Simulation summary

crystal	space group	method	computed band gap [eV]
palmierite-type Ba3Nb2O8	R-3m, No. 166	DFT-HSE06	6.1
scandium indium carbide Sc2InC	R-3m, No. 166	WC	0.0